Simulation summary

Sr3Fe2O7 [I4/mmm, No. 139] was studied in HSE06, where its calculated Eg (one spin channel) equals 2.10 eV.